DFT results

| Formula | Method | Remark | Result | experiment |
|---|---|---|---|---|
| Tl(0001) on YOF(0001) (rhombohedral oxyfluoride structure) | r2SCAN+rVV10 with HSE06 band edges | - | E_c − E_F at the interface 2.64 eV | - |
| LaRu₂ contact on AlSb(110) | r2SCAN with HSE06 band edges | this method failed its lab check | E_c − E_F at the interface 0.81 eV; E_F − E_v at the interface 0.76 eV | - |
| 1L WS₂ channel with a Ge₀.₉Ti₀.₁O₂ dielectric | r2SCAN with hybrid band edges | a learned potential made the glass; this method failed its lab check | ΔE_c (barrier for electrons) 0.272 eV; ΔE_v (barrier for holes) 4.384 eV | - |
| fcc Pt(100)/emplectite BiCuS₂(001), coincidence cell 2 | r2SCAN+rVV10 with HSE06 band edges | this method failed a lab check: a barrier's change between two metals on one substrate | E_c − E_F at the interface 0.486 eV; E_F − E_v at the interface 0.716 eV | - |
| Ag(111) on top of Ca-ended orthorhombic perovskite-type CaTiO₃(010) | r2SCAN+rVV10 with HSE06 band edges | - | E_c − E_F at the interface 1.47 eV | - |
| GaN channel with a Ti₀.₉Nb₀.₁O₁.₂₅N₀.₅₃ dielectric | r2SCAN with hybrid band edges | a learned potential made the glass; this method failed a lab check: barrier for electrons | ΔE_c (barrier for electrons) 0.13 eV | - |
| ErS on AlGaN2(10-10) | r2SCAN with HSE06 band edges | this method failed its lab check; 4f levels left out | E_c − E_F at the interface 1.55 eV; E_F − E_v at the interface 2.64 eV | - |
| tetragonal V₈N(110)/skutterudite CoSb₃(110) | r2SCAN+rVV10 with HSE06 band edges | this method failed a lab check: a barrier's change between two metals on one substrate | E_c − E_F at the interface 0.587 eV; E_F − E_v at the interface 0.207 eV | - |
| Pb contact on CdSe(101̄0) | r2SCAN with HSE06 band edges | this method failed a lab check: a barrier's change between two contacts on one III–V crystal; this method failed a lab check: a barrier's change between two nitrides or other such compounds on Si or Ge | E_c − E_F at the interface -0.17 eV; E_F − E_v at the interface 1.59 eV | - |
| hexagonal Ru(0001)/rhombohedral MoS₂(0001) | r2SCAN+rVV10 with HSE06 band edges | this method failed a lab check: a barrier's change between two metals on one substrate | E_c − E_F at the interface 0.572 eV; E_F − E_v at the interface 0.839 eV | - |
| I4/mmm In(110) on Fd-3m C(100), fit 3 | r2SCAN+rVV10 with HSE06 band edges | this method failed a lab check: a barrier's change between two metals on one substrate | E_c − E_F at the interface 4.18 eV; E_F − E_v at the interface 1.12 eV | In on C (diamond): Schottky barrier for holes = 0.81 eV ((001) face, hydrogen-terminated surface, I-V) |
| TiSi2 on Si(001), with segregated Ba | r2SCAN with HSE06 band edges | this method failed its lab check | E_c − E_F at the interface 0.31 eV; E_F − E_v at the interface 0.81 eV | - |